{"formula": "samarium nickel germanide (SmNiGe3)", "sg": "Cmmm, no. 65", "xc": "r2SCAN", "elastic modulus c11 [GPa]": 196, "elastic modulus c12 [GPa]": 62.0, "elastic modulus c13 [GPa]": 47.9, "elastic modulus c22 [GPa]": 258, "elastic modulus c23 [GPa]": 52.4, "elastic modulus c33 [GPa]": 181}